In2ScP2As (#187) by LDA -> unit cell volume 158.9 Å³, number of formula units Z 1, volume per atom 26.48 Å³
SrTiO3 (R3m) by PBE -> volume of the unit cell (hexagonal axes) 185.1 Å³, number of formula units Z 3, volume per atom 12.34 Å³
orthorhombic CaCsI3 by PBEsol -> cell volume 849.1 Å³, number of atoms in the cell 20, volume per atom 42.46 Å³
NbFeTe4 (#6) by rev-vdW-DF2 -> unit cell volume 293.8 Å³, number of formula units Z 2
Ga3ZnCa (#119) by AM05 -> volume of the unit cell 187.6 Å³, number of atoms in the cell 10, volume per atom 18.76 Å³
ordered TiGe0.25Si0.75 (#11) by r2SCAN -> unit cell volume 240.5 Å³, number of atoms in the cell 16
PbAg2S3 (#36) by r2SCAN -> unit cell volume 611.8 Å³, number of formula units Z 4
HfTiSr2O6 (#99) by MACE-MPA-0 (machine-learned potential) -> cell volume V 133.8 Å³, number of formula units Z 1
SnTiSr2O6 (#123) by MACE-MPA-0 (machine-learned potential) -> volume of the unit cell 130.1 Å³, number of atoms in the cell 10
ZnMgFe4Mn2N2 (#139) by PET-OMat-S (machine-learned potential) -> cell volume 222.2 Å³, number of formula units Z 2
Nb2Ta2Ba5O15 (#164) by SevenNet-l3i5+D3(BJ) (machine-learned potential) -> unit-cell volume (24 atoms) 350.7 Å³, volume per atom 14.61 Å³
AgBO2 (I-42d) by LDA -> cell volume V 143.1 Å³, number of atoms in the cell 16
Sn2Mn2Lu (#139) by PBEsol (remark: not the ground state) -> volume of the unit cell 201.7 Å³, number of formula units Z 2, volume per atom 20.17 Å³
Y2ScGaN4 (Cm) by MACE-MPA-0 (machine-learned potential) -> cell volume 209.1 Å³, number of formula units Z 2
Al2Hf6C (#225) by PBEsol -> unit cell volume 670.8 Å³, number of atoms in the cell 36
NiPt2Sn4 (R-3m) by r2SCAN -> unit cell volume (hexagonal axes, Z = 3) 426.7 Å³
GeV2C2Sn (P3m1) by PBEsol -> unit cell volume (6 atoms) 91.62 Å³
SnBaLi2O4 (#121) by r2SCAN -> unit-cell volume 224.3 Å³, number of formula units Z 2
Co5Nb (#65) by PBEsol -> unit cell volume (12 atoms) 135.2 Å³
Ta3ZrC4 (#25) by PBE -> unit-cell volume 96.64 Å³, number of atoms in the cell 8, volume per atom 12.08 Å³
GaHg2AgTe4 (#121) by r²SCAN+rVV10 -> volume of the conventional unit cell 518.1 Å³, number of formula units Z 2, volume per atom 32.38 Å³
Hg2Pr (#191) by SevenNet-0 (machine-learned potential) (remark: not the ground state) -> conventional cell volume (3 atoms) 79.36 Å³
ZnMnTe2 (#115) by LDA+U -> volume of the unit cell 107.7 Å³, number of formula units Z 1
MgCePO (#166) by PBEsol -> unit cell volume (hexagonal axes, 24 atoms) 440.9 Å³, volume per atom 18.37 Å³